First-principles data

Compound, Space group, Method, Mean hole mass within the layers in r2SCAN [mₑ]
AlSiS, R-3m, "derived from a calculation of effective masses (r²SCAN on HSE06+D3's structure, without spin-orbit coupling)", 0.30